LaHf3As4 (P-3m1) by r2SCAN+rVV10 => unit cell volume (Z = 10) 1739 Å³
Ag2FeCuSb2O8 (P-4) by PET-OMat-S (machine-learned potential) (remark: doubtful: it relaxed to a cell whose proportions differ from the given one's by over 8%) => cell volume V (14 atoms) 227.6 Å³
trigonal RbLaAg2Sb2 (P-3m1, No. 164) by r2SCAN+rVV10 => unit cell volume 181.5 Å³, number of formula units Z 1, volume per atom 30.25 Å³
tetragonal NaCaAs (P4/nmm, No. 129) by r2SCAN+rVV10 => volume of the unit cell (Z = 2) 177.8 Å³, volume per atom 29.63 Å³
tetragonal CdZnS2 (I-42d, No. 122) by Stillinger-Weber (force field) => unit-cell volume (16 atoms) 355.4 Å³
orthorhombic YNiC2 (Amm2, No. 38) by PBE => unit cell volume (Z = 2) 97.95 Å³
orthorhombic HfTiGe2O8 (Immm, No. 71) by PBE => unit cell volume 259.2 Å³, number of atoms in the cell 24
monoclinic Ta2PdSe4S2 (C2/m, No. 12) by r2SCAN+rVV10 => unit cell volume 388.1 Å³, number of atoms in the cell 18, volume per atom 21.56 Å³
tetragonal LaNi2P2 (I4/mmm, No. 139) by PET-OMAD-S (machine-learned potential) => cell volume V (10 atoms) 149.2 Å³
rhombohedral Co4Ga3Sn (R-3m, No. 166) by r2SCAN => volume of the unit cell (hexagonal axes, 24 atoms) 302.2 Å³
Li5Co2Mn5O12 (C2) by PBE+U => unit cell volume (Z = 2) 454.1 Å³
CsMnInF6 (Imma) by r2SCAN+U => unit cell volume (36 atoms) 659.9 Å³, volume per atom 18.33 Å³
trigonal Ni2Mn2Cr2O9 (P-3c1, No. 165) by r2SCAN+U => volume of the conventional unit cell (30 atoms) 285.6 Å³
orthorhombic Lu2ScNiC4 (Immm, No. 71) by r2SCAN => unit cell volume (16 atoms) 192.5 Å³
orthorhombic Rb16MgHg7F32 (Pmmm, No. 47) by r2SCAN0 => volume of the unit cell 1103 Å³, number of formula units Z 1
monoclinic NiCu4Zn3 (C2/m, No. 12) by r2SCAN => conventional cell volume 191.8 Å³, number of atoms in the cell 16
hexagonal MoCo7 (P-6m2, No. 187) by MACE-MPA-0 (machine-learned potential) => volume of the conventional unit cell 90.63 Å³, number of atoms in the cell 8
rhombohedral Hg3SnF6 (R-3, No. 148) by r2SCAN+rVV10 => volume of the conventional unit cell (hexagonal axes) 513.3 Å³, number of atoms in the cell 30
MgSiO3 post-perovskite (Cmcm) by PBEsol => unit cell volume 163.5 Å³, number of atoms in the cell 20, volume per atom 8.175 Å³
monoclinic Cr2Ta2C3 (C2/m, No. 12) by HISS => volume of the conventional unit cell 147.8 Å³, number of formula units Z 2
tetragonal YHfAg4 (P4/mmm, No. 123) by r2SCAN => cell volume V (6 atoms) 118.3 Å³
monoclinic Al2PAs (Pm, No. 6) by PET-OMat-S (machine-learned potential) => cell volume V 265.9 Å³, number of atoms in the cell 12
BaYS2 (R3m) by r2SCAN+rVV10 => unit cell volume (hexagonal axes) 309.4 Å³, number of atoms in the cell 12
tetragonal Sr-122 (I4/mmm, No. 139) by rev-vdW-DF2 => unit-cell volume (10 atoms) 183.6 Å³, volume per atom 18.36 Å³